DFT results

crystal	space group	functional	unit cell volume [Å³]	number of formula units Z
In$_{2}$PSb	P$\bar{4}$m2	SevenNet-0 (machine-learned potential)	125.3	1